Computed values

Crystal  Symmetry  Case  Method  Remark  Result
KVCl₄  No. 141  -  r2SCAN+U+rVV10  -  avg. Bader charge (K) 0.88 e; avg. Bader charge (V) 1.75 e; avg. Bader charge (Cl) -0.66 e
Dy₃Rh₄Ge₁₃  No. 223  -  r2SCAN  -  4p-projected electron count per Ge site in the occupied bands 2.6; mean energy of the filled germanium 4p states measured from the Fermi level -3.58 eV
CdHg₆Te₇  No. 160  -  Stillinger-Weber (force field)  -  C44 13.63 GPa; νH 0.340; longitudinal acoustic velocity (polycrystalline average) 2.838 km s⁻¹; polycrystalline transverse sound velocity 1.396 km s⁻¹; Debye temperature ΘD from the average sound velocity 144.5 K
Rb₃Y₃TiS₈  No. 166  -  r2SCAN+rVV10  -  4p-projected electron count per Rb site in the occupied bands 6.0; occupied Rb 4p band centre relative to the VBM -10.26 eV; 4d-projected electron count per Y site in the occupied bands 1.8; 3d-projected electron count per Ti site in the occupied bands 2.5; 3p-projected electron count per S site in the occupied bands 4.9; occupied S 3p band centre relative to the VBM -1.70 eV
Ra2US6  P42/nmc  -  r2SCAN+rVV10  -  valence band effective density of states Nv at room temperature 1.5e+20 per cm³; spacing between the uppermost valence band and the next one of like spin 0.00 eV; energy separation between the spin-up and spin-down valence-band maxima 0.95 eV
Pd₂B (110) on cubic CuI (110)  -  -  r2SCAN+rVV10 with HSE06 band edges  this method failed a lab check: a barrier's change between two metals on one substrate  n-type Schottky barrier height 1.97 eV; p-type Schottky barrier height 0.58 eV
Nb₂Ir₂GaSb  No. 122  -  r2SCAN shifted to the HSE06 gap  -  calculated absorption edge offset above Eg 0.47 eV; absorption threshold for vertical transitions at α = 10 μm⁻¹ 2.07 eV; α at 589 nm (direct transitions only) 13 per μm; ideal solar conversion efficiency of a 0.5 micron thick PV cell without phonon-assisted absorption 20.6 %
CdAlSbS  No. 160  substitutional O on the Sb site (O_Sb), growth conditions giving the lowest defect formation energy  r2SCAN+rVV10 with HSE06 band edges  -  defect formation energy at mid-gap 2.65 eV
Ac₂Ni₂Br  No. 166  -  r2SCAN+rVV10  -  λ_dip (reflectance) 420 nm; dip reflectance 37 %
Rh2VSn  I4/mmm  double counting: fixed, kelvin: 600  r2SCAN+DMFT at 600 K with a fixed double counting, paramagnetic  -  Eg (DMFT, paramagnetic) 0.0 eV; maximum persistent local magnetic moment along one axis in the paramagnetic state (DMFT) 1.14 μB
ZrCoP  No. 194  -  r2SCAN  -  λ_dip (reflectance) 400 nm; dip reflectance 34 %
Al₃GaO₄  No. 1  -  vdW-DF2  doubtful  hole eff. mass (directional harmonic avg.) 0.710 m0
Sr2YBiSe5  C2/m  -  r2SCAN  -  ρ_calc 5.10 g/cm^3; decomposition energy ΔEd (compound minus competing phases) 27 meV per atom; cohesive energy per atom 4.28 eV atom⁻¹
CsCu₂IBrCl  No. 11  -  r2SCAN+rVV10  -  ∂Eg/∂p 64.2 meV/GPa; calculated change in band gap per unit volumetric strain -1.15 eV; calculated direct band gap deformation potential ∂Eg,dir/∂ln V -1.15 eV; K 18.0 GPa
HgH₂SCl₂  No. 36  -  r2SCAN+rVV10  -  heat of formation -0.51 eV atom⁻¹
ScPtNS  No. 123  -  PBEsol  -  lowest q = 0 optical phonon frequency ν_opt (minus sign if imaginary) -117.5 cm^-1; optical constant n at 589 nm 1.910; optical constant n at 193 nm 1.921; optical constant k at λ = 193 nm 1.746
Pb₂CdSSe₂  No. 107  (001) biaxial strain, ε = +1.6%  r2SCAN  -  lattice strain perpendicular to the (001) planes -0.615 %
YScN2  R-3m  holes  HSE06 with spin–orbit coupling  -  peak τ-scaled power factor σS²/τ at room temperature under the constraint abs(S) ≥ 100 μV K⁻¹ 9.8 ×10¹⁰ W/(m K² s)
(311)-oriented Ca₅Rh₂ surface  No. 15  -  r2SCAN  -  surface formation energy 0.73 J/m2
NiRu₂Cu₅  No. 47  -  PET-OMat-S (machine-learned potential)  -  G_VRH 66.09 GPa; isotropic Young's modulus in the Voigt–Reuss–Hill (VRH) scheme 176.4 GPa; νH 0.335; longitudinal acoustic velocity (polycrystalline average) 5.231 km s⁻¹; polycrystalline transverse sound velocity 2.606 km s⁻¹; Debye temperature ΘD from the average sound velocity 376.7 K
SrMgGe  No. 62  -  r2SCAN with spin–orbit coupling  The undoped crystal's own electrons and holes change the coefficient by 10 μV/K or more up to 10¹⁹ per cm³ at 600 K and up to 10²⁰ at 900 K, and the second set's often at heavier doping and lower temperature too. Those values, of which some even have their sign reversed, hang on the gap, and on giving electrons and holes the same relaxation time. r2SCAN usually makes a gap too narrow. HSE06 gives these bands a gap of 0.35 eV  ratio of c-axis electrical conductivity to relaxation time at room temperature without doping 0.0045 ×10¹⁸ per Ω m s; ratio of c-axis electrical conductivity to relaxation time at 600 K without doping 0.23 ×10¹⁸ per Ω m s; ratio of c-axis electrical conductivity to relaxation time at 900 K without doping 1.3 ×10¹⁸ per Ω m s
I-4 Zr3Te(110) on R-3m Sr2NBr(10-14)  -  -  r2SCAN+rVV10 with HSE06 band edges  this method failed a lab check: a barrier's change between two metals on one substrate  n-type Schottky barrier height 0.53 eV; p-type Schottky barrier height 2.35 eV
ZnCoTe3O8  C2  -  r2SCAN+U  -  net magnetic moment μ 0.00 Bohr magnetons per atom
HfTi₅Sn₄  No. 83  (001) biaxial strain, ε = -0.75%  MACE-MPA-0 (machine-learned potential)  -  energy difference ΔE with respect to the unstrained lattice 1.009 meV per atom; half-trace of the in-plane stress tensor (compression negative) -1.120 GPa
CaNb(PO₄)₂  No. 12  -  r2SCAN  -  energy above the convex hull 48 meV per atom; cohesive energy per atom 5.93 eV atom⁻¹; ρ_calc 3.47 g/cm^3
Hf₄O₇(CO₃)  No. 2  (001)-oriented surface  r2SCAN  -  surface formation energy 0.42 J/m2
K₂Pb(SeO₃)₂  No. 166  -  r2SCAN shifted to the HSE06 gap  -  n⊥c (λ = 589 nm) 1.92; refractive index nc at 589 nm 1.79
Im-3m Cr(100) on Cmcm Hf3AlN(021)  -  -  r2SCAN+rVV10  -  separation work 3.52 J/m2; shortest interfacial contact distance 2.48 Å; contact potential difference Φ(film) − Φ(substrate) -0.440 eV
TaCu3Po4  P-43m  (100) surface  r2SCAN+rVV10  -  surface ionisation energy 4.24 eV
Li₂MoP₅O₁₅  No. 11  -  r2SCAN+U+rVV10  -  average volume per atom 12.7 Å^3/atom
BaCoO₃ (barium cobaltite)  No. 63  -  r2SCAN+U  -  c-axis electron effective mass 0.70 m0; effective electron mass in the a direction 6.1 m0; conduction-band effective mass along b 16 m0
ZnF₃  No. 167  -  r2SCAN  -  bulk modulus 33 GPa